{"compound": "Ge2Si", "space_group": "P-3m1", "method": "PET-OMat-S (machine-learned potential)", "volume of the unit cell (Z = 2) [Å³]": 135.5}
{"compound": "B₇O₉F₃", "space_group": "R3", "method": "PBE", "unit cell volume (hexagonal axes, 57 atoms) [Å³]": 1576}
{"compound": "Sr4Ir2Pt2C3N", "space_group": "Fmmm", "method": "r2SCAN", "conventional cell volume [Å³]": 938.9, "number of formula units Z": 4, "volume per atom [Å³]": 19.56}
{"compound": "K₂LiGaAs₂", "space_group": "Ibam", "method": "rev-vdW-DF2", "unit cell volume [Å³]": 599.0, "number of formula units Z": 4, "volume per atom [Å³]": 24.96}
{"compound": "CuNi₃O₄", "space_group": "C2/m", "method": "r2SCAN+U", "cell volume V (Z = 2) [Å³]": 149.1}
{"compound": "Ti5NbPt6", "space_group": "Cmmm", "method": "r2SCAN", "unit-cell volume [Å³]": 371.3, "number of atoms in the cell": 24}
{"compound": "K₂HgTe₂", "space_group": "Ibam", "method": "r2SCAN+rVV10", "volume of the conventional unit cell [Å³]": 751.6, "number of formula units Z": 4}
{"compound": "ScCuAlSn", "space_group": "Pmmm", "method": "OFR2", "cell volume (4 atoms) [Å³]": 69.97}
{"compound": "CaMoS₄", "space_group": "C2/m", "method": "r2SCAN", "conventional cell volume (24 atoms) [Å³]": 677.5}
{"compound": "Cu₂B₃S₄", "space_group": "P3̄m1", "method": "PBE", "volume of the unit cell (18 atoms) [Å³]": 272.5}
{"compound": "Nd₃Fe₄O₁₂", "space_group": "Pm", "method": "r2SCAN+U", "cell volume V (19 atoms) [Å³]": 223.2, "volume per atom [Å³]": 11.75}
{"compound": "LaSbTe", "space_group": "P4/nmm", "method": "r2SCAN", "unit cell volume (6 atoms) [Å³]": 189.5}
{"compound": "Rh₂PdSi₂", "space_group": "P4/mbm", "method": "PBEsol", "cell volume V [Å³]": 132.1, "number of formula units Z": 2}
{"compound": "Pb2TeS", "space_group": "Pmmm", "method": "r2SCAN", "unit-cell volume [Å³]": 369.3, "number of formula units Z": 3, "volume per atom [Å³]": 30.78}
{"compound": "Mg₃Hf₃Zr", "space_group": "P6₃/m", "method": "PET-MAD-S 1.6 (machine-learned potential)", "unit-cell volume [Å³]": 309.3, "number of formula units Z": 2}
{"compound": "NiO", "space_group": "Fm-3m", "method": "MACE-MPA-0 (machine-learned potential)", "remark": "not the ground state", "cell volume [Å³]": 76.72, "number of atoms in the cell": 8, "volume per atom [Å³]": 9.590}
{"compound": "NbIrCo4", "space_group": "F-43m", "method": "HSEsol", "volume of the conventional unit cell (24 atoms) [Å³]": 295.8}
{"compound": "HfTi₂N₃", "space_group": "P2₁/m", "method": "PBE", "cell volume V [Å³]": 124.4, "number of formula units Z": 2, "volume per atom [Å³]": 10.36}
{"compound": "hexagonal Sc3In", "space_group": "P63/mmc", "method": "r2SCAN", "cell volume V (8 atoms) [Å³]": 185.7}
{"compound": "Ni₄CuAl₃", "space_group": "P4/mmm", "method": "PBEsol", "unit cell volume [Å³]": 91.80, "number of formula units Z": 1, "volume per atom [Å³]": 11.48}
{"compound": "Ba₃Mg₂ZnB₃O₉F₃", "space_group": "R3", "method": "SevenNet-0 (machine-learned potential)", "unit cell volume (hexagonal axes) [Å³]": 887.0, "number of atoms in the cell": 63, "volume per atom [Å³]": 14.08}
{"compound": "wurtzite aluminum nitride", "method": "LDA", "unit cell volume [Å³]": 40.59, "number of atoms in the cell": 4, "volume per atom [Å³]": 10.15}
{"compound": "anti-B-sesquioxide-type magnesium nitride", "method": "r2SCAN", "unit cell volume [Å³]": 345.0, "number of atoms in the cell": 30}
{"compound": "La2FeCuC", "space_group": "P4/mmm", "method": "r2SCAN", "cell volume V [Å³]": 105.4, "number of formula units Z": 1}